First-principles data

With r2SCAN, we obtain for SmPS [Pnma] a bulk modulus of 83 GPa.